Simulation summary

Compound  Symmetry  Theory  Result
Al7 Zr1  Fm-3m, no. 225  DFT (r2SCAN)  energy above hull (E_hull) 88 meV atom⁻¹; E_coh per atom 4.03 eV atom⁻¹; total DOS at the Fermi energy 0.54 per eV per atom; bare linear specific-heat coefficient γ_b 10.24 mJ/(mol K²); crystallographic density D_x 3.46 g/cc
Bi2 Rh2 Sc7  Imm2, no. 44  DFT (r2SCAN)  energy above hull (E_hull) 87 meV atom⁻¹; E_coh per atom 4.64 eV atom⁻¹; total DOS at the Fermi energy 0.69 per eV per atom; bare linear specific-heat coefficient γ_b 17.9 mJ/(mol K²); crystallographic density D_x 6.20 g/cc; formation energy per atom including spin-orbit coupling -0.659 eV atom⁻¹
Sc3FeZn2  P4/mmm  DFT (r2SCAN)  energy above hull (E_hull) 67 meV atom⁻¹; E_coh per atom 3.53 eV atom⁻¹; total DOS at the Fermi energy 0.89 per eV per atom; bare linear specific-heat coefficient γ_b 12.60 mJ/(mol K²); crystallographic density D_x 4.97 g/cc
full-Heusler YPd₂Sb  -  DFT (r2SCAN)  energy above hull (E_hull) 120 meV atom⁻¹; E_coh per atom 4.61 eV atom⁻¹; total DOS at the Fermi energy 0.29 per eV per atom; bare linear specific-heat coefficient γ_b 2.72 mJ/(mol K²); crystallographic density D_x 9.05 g/cc; formation energy per atom including spin-orbit coupling -0.885 eV atom⁻¹
Ga1 P1 Rh2  P2₁/c, no. 14  DFT (r2SCAN)  energy above hull (E_hull) 17 meV atom⁻¹; E_coh per atom 5.02 eV atom⁻¹; total DOS at the Fermi energy 0.34 per eV per atom; bare linear specific-heat coefficient γ_b 3.24 mJ/(mol K²); crystallographic density D_x 8.80 g/cc
Ir1 Sr1  P6₃/mmc, no. 194  DFT (r2SCAN)  energy above hull (E_hull) 0.0 meV atom⁻¹; E_coh per atom 4.82 eV atom⁻¹; total DOS at the Fermi energy 0.26 per eV per atom; bare linear specific-heat coefficient γ_b 1.24 mJ/(mol K²); crystallographic density D_x 8.46 g/cc; formation energy per atom including spin-orbit coupling -0.333 eV atom⁻¹
Ca2 Mg1 Sr6  P4₂/mnm, no. 136  DFT (r2SCAN)  energy above hull (E_hull) 55 meV atom⁻¹; E_coh per atom 1.82 eV atom⁻¹; total DOS at the Fermi energy 1.16 per eV per atom; bare linear specific-heat coefficient γ_b 24.66 mJ/(mol K²); crystallographic density D_x 2.37 g/cc
Ga1 Ni9 V2  P4/mmm, no. 123  DFT (r2SCAN)  energy above hull (E_hull) 23 meV atom⁻¹; E_coh per atom 4.74 eV atom⁻¹; total DOS at the Fermi energy 0.65 per eV per atom; bare linear specific-heat coefficient γ_b 18.4 mJ/(mol K²); crystallographic density D_x 8.86 g/cc
Au4 Eu1 Pd1  R3m, no. 160  DFT (r2SCAN)  energy above hull (E_hull) 0.0 meV atom⁻¹; E_coh per atom 3.88 eV atom⁻¹; total DOS at the Fermi energy 0.40 per eV per atom; bare linear specific-heat coefficient γ_b 5.70 mJ/(mol K²); crystallographic density D_x 14.79 g/cc; formation energy per atom including spin-orbit coupling -0.551 eV atom⁻¹
Ge3 La2 Pd1  Pmm2, no. 25  DFT (r2SCAN)  energy above hull (E_hull) 27 meV atom⁻¹; E_coh per atom 4.89 eV atom⁻¹; total DOS at the Fermi energy 0.32 per eV per atom; bare linear specific-heat coefficient γ_b 4.44 mJ/(mol K²); crystallographic density D_x 7.16 g/cc
Pu4PS3  I4/mmm  DFT (r2SCAN)  energy above hull (E_hull) 0.0 meV atom⁻¹; E_coh per atom 5.19 eV atom⁻¹; total DOS at the Fermi energy 0.80 per eV per atom; bare linear specific-heat coefficient γ_b 15.04 mJ/(mol K²); crystallographic density D_x 10.03 g/cc; formation energy per atom including spin-orbit coupling -2.005 eV atom⁻¹
B1 Ca1 Mg1 Ni3  P6/mmm, no. 191  DFT (r2SCAN)  energy above hull (E_hull) 0.0 meV atom⁻¹; E_coh per atom 4.30 eV atom⁻¹; total DOS at the Fermi energy 0.42 per eV per atom; bare linear specific-heat coefficient γ_b 5.88 mJ/(mol K²); crystallographic density D_x 5.05 g/cc
In5 Sr1 Zn2  Immm, no. 71  DFT (r2SCAN)  energy above hull (E_hull) 76 meV atom⁻¹; E_coh per atom 2.29 eV atom⁻¹; total DOS at the Fermi energy 0.35 per eV per atom; bare linear specific-heat coefficient γ_b 6.64 mJ/(mol K²); crystallographic density D_x 6.59 g/cc
Ir4 Rh5 Zn1  P4/mmm, no. 123  DFT (r2SCAN)  energy above hull (E_hull) 31 meV atom⁻¹; E_coh per atom 5.80 eV atom⁻¹; total DOS at the Fermi energy 1.04 per eV per atom; bare linear specific-heat coefficient γ_b 24.5 mJ/(mol K²); crystallographic density D_x 16.16 g/cc; formation energy per atom including spin-orbit coupling -0.089 eV atom⁻¹
Ag5 Cs1 F8  C2/m, no. 12  DFT (r2SCAN)  energy above hull (E_hull) 64 meV atom⁻¹; E_coh per atom 3.04 eV atom⁻¹; total DOS at the Fermi energy 0.22 per eV per atom; bare linear specific-heat coefficient γ_b 7.4 mJ/(mol K²); crystallographic density D_x 5.95 g/cc
Y6Sb2TeSe3  C2/m  r²SCAN+rVV10  energy above hull (E_hull) 18 meV atom⁻¹; E_coh per atom 5.28 eV atom⁻¹; total DOS at the Fermi energy 0.35 per eV per atom; bare linear specific-heat coefficient γ_b 10.0 mJ/(mol K²); crystallographic density D_x 5.98 g/cc; formation energy per atom including spin-orbit coupling -1.754 eV atom⁻¹
Fe2 Ir9 Rh1  P4/mmm, no. 123  DFT (r2SCAN)  energy above hull (E_hull) 30 meV atom⁻¹; E_coh per atom 6.63 eV atom⁻¹; total DOS at the Fermi energy 0.87 per eV per atom; bare linear specific-heat coefficient γ_b 24.7 mJ/(mol K²); crystallographic density D_x 19.38 g/cc; formation energy per atom including spin-orbit coupling -0.068 eV atom⁻¹
Ni3 P1 Y2  Fmmm, no. 69  DFT (r2SCAN)  energy above hull (E_hull) 94 meV atom⁻¹; E_coh per atom 5.03 eV atom⁻¹; total DOS at the Fermi energy 0.46 per eV per atom; bare linear specific-heat coefficient γ_b 6.54 mJ/(mol K²); crystallographic density D_x 6.28 g/cc
Rh2 Si1 Zn1  P4/mmm, no. 123  DFT (r2SCAN)  energy above hull (E_hull) 15 meV atom⁻¹; E_coh per atom 4.97 eV atom⁻¹; total DOS at the Fermi energy 0.33 per eV per atom; bare linear specific-heat coefficient γ_b 3.08 mJ/(mol K²); crystallographic density D_x 9.58 g/cc
Rh1 Zn5  Immm, no. 71  DFT (r2SCAN)  energy above hull (E_hull) 30 meV atom⁻¹; E_coh per atom 2.39 eV atom⁻¹; total DOS at the Fermi energy 0.20 per eV per atom; bare linear specific-heat coefficient γ_b 2.82 mJ/(mol K²); crystallographic density D_x 8.77 g/cc
VSi  P213  DFT (r2SCAN)  energy above hull (E_hull) 104 meV atom⁻¹; E_coh per atom 5.12 eV atom⁻¹; total DOS at the Fermi energy 0.42 per eV per atom; bare linear specific-heat coefficient γ_b 2.00 mJ/(mol K²); crystallographic density D_x 5.02 g/cc
Mo1 Rh6 V1  P-6m2, no. 187  DFT (r2SCAN)  energy above hull (E_hull) 0.0 meV atom⁻¹; E_coh per atom 5.71 eV atom⁻¹; total DOS at the Fermi energy 0.62 per eV per atom; bare linear specific-heat coefficient γ_b 11.60 mJ/(mol K²); crystallographic density D_x 11.57 g/cc
H1 La1 Mg1 Pb1  P4/nmm, no. 129  DFT (r2SCAN)  energy above hull (E_hull) 0.0 meV atom⁻¹; E_coh per atom 3.36 eV atom⁻¹; total DOS at the Fermi energy 0.05 per eV per atom; bare linear specific-heat coefficient γ_b 0.44 mJ/(mol K²); crystallographic density D_x 7.04 g/cc; formation energy per atom including spin-orbit coupling -0.677 eV atom⁻¹
Sr2Pt6SiB  R-3m  DFT (r2SCAN)  energy above hull (E_hull) 28 meV atom⁻¹; E_coh per atom 5.69 eV atom⁻¹; total DOS at the Fermi energy 0.21 per eV per atom; bare linear specific-heat coefficient γ_b 5.0 mJ/(mol K²); crystallographic density D_x 12.73 g/cc; formation energy per atom including spin-orbit coupling -0.795 eV atom⁻¹